Simulation summary

[r2SCAN meta-GGA] AuNi2In (I-4m2): cell volume V (8 atoms) = 115.6 Å³